Simulation summary

According to DFT-r2SCAN, tetragonal Ti₂Nb₂N₃ (space group I4/mmm, No. 139) has a volume of the conventional unit cell of 158.8 Å³, a number of formula units Z of 2 and a volume per atom of 11.34 Å³. At the r2SCAN+U level, monoclinic CuV₄O₁₁ (space group Cm, No. 8) shows a cell volume V of 367.7 Å³ and a number of atoms in the cell of 32. At the DFT-r2SCAN level, rhombohedral Zn₃Al₂Te₆ (space group R3, No. 146) shows a cell volume V (hexagonal axes, 33 atoms) of 1004 Å³. At the r2SCANh level, orthorhombic SrCa₂PN (space group Pnma, No. 62) shows a conventional cell volume (20 atoms) of 449.6 Å³. At the DFT-r2SCAN level, TaNbSi (space group Fmmm) shows a cell volume V (Z = 8) of 387.6 Å³. At the SevenNet-l3i5 (machine-learned potential) level, PdNi2Si3 (space group P4mm) shows a unit cell volume (12 atoms) of 149.1 Å³. At the DFT (LDA) level, hexagonal LaCu₂Ga₃ (space group P6/mmm, No. 191) shows a conventional cell volume of 99.27 Å³ and a number of atoms in the cell of 6. At the MS1 level, Mg3TiRh4 (space group P4/mmm) shows a unit cell volume of 116.9 Å³ and a number of formula units Z of 1. According to AM05, monoclinic Fe₃Pt (space group P2/m, No. 10) has a unit cell volume of 49.78 Å³, a number of atoms in the cell of 4 and a volume per atom of 12.44 Å³. At the DFT (LDA) level, zincblende gallium(III) nitride shows a cell volume V (Z = 4) of 92.14 Å³. At the DFT-PBEsol level, monoclinic Ba₂SnPbO₆ (space group C2/m, No. 12) shows a volume of the conventional unit cell of 296.7 Å³, a number of atoms in the cell of 20 and a volume per atom of 14.84 Å³. At the PET-MAD-S 1.6+D3(BJ) (machine-learned potential) level, orthorhombic potassium cuprate(III) (KCuO₂) (space group Cmcm, No. 63) shows a cell volume V of 271.7 Å³ and a number of formula units Z of 4. According to r2SCAN+rVV10, monoclinic CsCeP₂S₆ (space group P2₁/c, No. 14) has a cell volume (Z = 4) of 1036 Å³. According to r2SCAN+rVV10, CdI2-type silicon(IV) sulfide (space group P3̄m1, No. 164) has a unit-cell volume of 54.96 Å³, a number of atoms in the cell of 3 and a volume per atom of 18.32 Å³. According to MACE-MPA-0 (machine-learned potential), monoclinic ScNb₃ (space group P2/m, No. 10) has a conventional cell volume of 76.10 Å³ and a number of atoms in the cell of 4. At the r2SCAN+U level, vanadium(IV) oxide(M1) (space group P2₁/c, No. 14) shows a conventional cell volume of 118.6 Å³ and a number of atoms in the cell of 12. At the DFT-HSE06 level, cubic MnCu₄In (space group F4̄3m, No. 216) shows a conventional cell volume (24 atoms) of 346.1 Å³. At the DFT-PBE level, rhombohedral Li₂BiNbS₆ (space group R3̄, No. 148) shows a unit cell volume (hexagonal axes, 30 atoms) of 661.5 Å³. At the PET-OMAD-S (machine-learned potential) level, Ag3Al3AuSb (space group Pmm2) shows a cell volume V of 144.6 Å³ and a number of formula units Z of 1. According to r2SCAN+rVV10, monoclinic Sn₄PtS₁₀ (space group C2/m, No. 12) has a cell volume V of 669.2 Å³, a number of atoms in the cell of 30 and a volume per atom of 22.31 Å³. According to DFT-HSE06, rhombohedral Mg₂Cd₂HgTe₅ (space group R3m, No. 160) has a unit-cell volume (hexagonal axes) of 1041 Å³, a number of formula units Z of 3 and a volume per atom of 34.70 Å³. According to PET-OMat-S (machine-learned potential), VMoO5 (space group P4/n) has a unit cell volume (14 atoms) of 205.3 Å³. At the r2SCAN+rVV10 level, HfCl3 (space group P63/mcm) shows a unit cell volume of 205.3 Å³ and a number of atoms in the cell of 8. According to r2SCAN+rVV10, triclinic C₂₆H₃₆B₁₀O₈ (space group P1̄, No. 2) has a cell volume V (Z = 1) of 691.2 Å³ and a volume per atom of 8.640 Å³. At the RPBE level, cubic perovskite barium iridium trioxide shows a conventional cell volume of 68.75 Å³ and a number of formula units Z of 1. According to r2SCAN+D3(BJ), rhombohedral HfSSe (space group R3m, No. 160) has a conventional cell volume (hexagonal axes, 9 atoms) of 211.6 Å³. According to DFT-PBEsol, monoclinic Ru₂GeSi (space group P2₁, No. 4) has a cell volume V of 108.0 Å³ and a number of formula units Z of 2. According to MACE-MPA-0 (machine-learned potential), PtNiGe2 (space group P21/m) has a unit cell volume (Z = 2) of 123.3 Å³. At the DFT-r2SCAN level, tetragonal CuBe₂GaTe₄ (space group I4̄, No. 82) shows a unit cell volume of 397.4 Å³ and a number of atoms in the cell of 16. According to DFT-PBE, tetragonal MnRh₂Be (space group P4/mmm, No. 123) has a volume of the conventional unit cell of 48.40 Å³ and a number of formula units Z of 1. According to SOGGA11, L21 TaRu₂Al has a cell volume (16 atoms) of 236.0 Å³. At the DFT-r2SCAN level, orthorhombic MgCu₂Ge (space group Cmcm, No. 63) shows a volume of the unit cell (Z = 4) of 240.3 Å³.